First-principles data

Compound & Symmetry & Functional & Result \\
\hline
Li3EuMoN4 & P-43m & r2SCAN & cell volume 123.4 Å³; number of atoms in the cell 9; volume per atom 13.71 Å³ \\
EuIn$_2$As$_2$ & P6$_3$/mmc & revPBE & cell volume V (Z = 2) 293.7 Å³ \\
Hf$_3$ZrRh$_2$ & P4mm & optB88-vdW & unit cell volume 112.9 Å³; number of formula units Z 1; volume per atom 18.81 Å³ \\
K3SnF9 & C2/c & r2SCAN & cell volume (52 atoms) 863.7 Å³ \\
AuInS$_2$ & Pccm & r²SCAN+rVV10 & unit cell volume 190.3 Å³; number of formula units Z 2; volume per atom 23.79 Å³ \\
boron antimonide & P4$_2$/mnm & PET-OMat-S (machine-learned potential) & unit cell volume (Z = 4) 154.9 Å³ \\
CaAu$_2$Cd & Fm$\bar{3}$m & AM05 & volume of the conventional unit cell 323.3 Å³; number of formula units Z 4 \\
Heusler ZrNi$_2$In & - & PET-OMAD-S (machine-learned potential) & unit-cell volume (16 atoms) 241.9 Å³ \\